Calculated properties

Formula; Symmetry; Theory; Cell volume V [Å³]; Number of formula units Z
GaCo₉Sc₂; P4/mmm; MACE-MPA-0 (machine-learned potential); 149.6; 1